First-principles data

PBEsol run on titania (P63/mmc) finished: unit-cell volume = 290.4 Å³, number of formula units Z = 4
r²SCAN run on NbScSi (P4/nmm) finished: unit-cell volume = 111.6 Å³, number of atoms in the cell = 6
WC run on Ga2InScS6 (R3) finished: unit-cell volume (hexagonal axes) = 597.9 Å³, number of atoms in the cell = 30
PBEsol run on Ga3AlO6 (R3) finished: unit-cell volume (hexagonal axes, 30 atoms) = 282.9 Å³
r²SCAN run on NiGdSi (P-6m2) finished: unit-cell volume (3 atoms) = 55.71 Å³
r²SCAN+rVV10 run on CaPtTeO6 (P312) finished: unit-cell volume (Z = 1) = 116.0 Å³
r²SCAN-L run on Si2CGe (Pmc21) finished: unit-cell volume (8 atoms) = 120.3 Å³
r²SCAN run on Li2SiWO6 (R3) finished: unit-cell volume (hexagonal axes, Z = 3) = 290.2 Å³
LDA run on Mg3Se2Te (P3m1) finished: unit-cell volume = 168.0 Å³, number of atoms in the cell = 6
PBEsol run on NbVO4 (P21/c) finished: unit-cell volume (Z = 2) = 129.5 Å³
PBE+U run on Ni3Mn2O7 (Cmc21) finished: unit-cell volume = 526.1 Å³, number of atoms in the cell = 48, volume per atom = 10.96 Å³
PET-OMAD-S (machine-learned potential) run on CdPb2SSe2 (I4mm) finished: unit-cell volume (Z = 2) = 306.4 Å³
LDA run on Ba2CaSiO5 (P-42m) finished: unit-cell volume = 142.0 Å³, number of formula units Z = 1
PBEsol run on tin(IV) nitride (I-43d) finished: unit-cell volume = 410.1 Å³, number of formula units Z = 4
PET-OMAD-S (machine-learned potential) run on stannite-type CCdTS finished: unit-cell volume (16 atoms) = 331.0 Å³, volume per atom = 20.69 Å³
PBE run on Rh6GeSi (P4/mmm) finished: unit-cell volume = 111.4 Å³, number of formula units Z = 1
r²SCAN run on CoSi3 (P-3m1) finished: unit-cell volume = 108.7 Å³, number of formula units Z = 2
r²SCAN run on hexagonal La2O2S (P-3m1) finished: unit-cell volume (Z = 1) = 99.35 Å³
r²SCAN+U run on ZrCu2O4 (I41/a) finished: unit-cell volume = 285.3 Å³, number of atoms in the cell = 28
PBE run on MoKS2 (P-1) finished: unit-cell volume (16 atoms) = 320.0 Å³
PBE+U run on GdPt2Ga2 (P4/nmm) finished: unit-cell volume (10 atoms) = 189.4 Å³
SevenNet-0 (machine-learned potential) run on Co4P4TeSe3 (Pc) finished: unit-cell volume = 367.4 Å³, number of formula units Z = 2
r²SCAN+U run on VAs2O6 (P21) finished: unit-cell volume (36 atoms) = 481.3 Å³, volume per atom = 13.37 Å³
r²SCAN run on Mg3Ba2O5 (Pmmn) finished: unit-cell volume = 558.8 Å³, number of formula units Z = 4
MACE-MPA-0 (machine-learned potential) run on NbVHf2N4 (P3m1) finished: unit-cell volume (8 atoms) = 86.05 Å³, volume per atom = 10.76 Å³
AM05 run on bismuth niobate (Cmc21) finished: unit-cell volume = 339.0 Å³, number of atoms in the cell = 24
r²SCAN+rVV10 run on Bi2AgSbO6 (P21) finished: unit-cell volume (20 atoms) = 281.8 Å³
HSEsol run on strontium diazenide (C2/c) finished: unit-cell volume = 176.8 Å³, number of atoms in the cell = 12, volume per atom = 14.73 Å³
HISS run on CdPd7 (Fm-3m) finished: unit-cell volume = 491.9 Å³, number of atoms in the cell = 32
PET-OMat-S (machine-learned potential) run on TaBiMg2N4 (I-4m2) finished: unit-cell volume = 198.8 Å³, number of atoms in the cell = 16
PBEsol+D3(BJ) run on Ba3STe2 (I4/mmm) finished: unit-cell volume (Z = 2) = 446.9 Å³, volume per atom = 37.24 Å³
PBEsol run on Al2CuAg3 (P3m1) finished: unit-cell volume (Z = 1) = 93.59 Å³